Simulation summary

## TiMo7 (Cmmm)
PBEsol results
lowest optical phonon frequency at Γ (imaginary shown as negative): 177.7 cm^-1
electron-phonon coupling constant λ: 0.248
electronic MFP λ_e (T = 300 K): 17.27 nm

## Mg2Ag6B (Fm-3m)
LDA results
lowest optical phonon frequency at Γ (imaginary shown as negative): 66.30 cm^-1

## LaCoNiP2 (I-4m2), +2% (001) biaxial strain, out-of-plane dimension fixed
PET-OMat-S (machine-learned potential) results
lowest optical phonon frequency at Γ (imaginary shown as negative): 79.98 cm^-1

## Cd3Zn2Se2Te3 (R3m), (0001) biaxial strain, ε = +0.75%
r2SCAN results
lowest optical phonon frequency at Γ (imaginary shown as negative): 24.12 cm^-1

## CuAgS4O10 (P-1), using the CuAgSe4O10 cell parameters
r²SCAN+D3(BJ) results
lowest optical phonon frequency at Γ (imaginary shown as negative): 47.44 cm^-1

## Ga2AlNSb2 (P3m1)
PET-OMat-S (machine-learned potential) results
lowest optical phonon frequency at Γ (imaginary shown as negative): 23.88 cm^-1

## HfAs2O6F2 (P-3m1)
HSE06+D3 results
lowest optical phonon frequency at Γ (imaginary shown as negative): -41.19 cm^-1

## Zr2Ni2Sn (Cmmm), +1.5% (010) biaxial strain, out-of-plane dimension fixed
r2SCAN results
lowest optical phonon frequency at Γ (imaginary shown as negative): 86.36 cm^-1